{"formula": "Na3MoO4Cl", "sg": "P4/nmm, No. 129", "xc": "r2SCAN meta-GGA", "remark": "without LO-TO splitting", "highest Γ-point phonon frequency [cm^-1]": 913}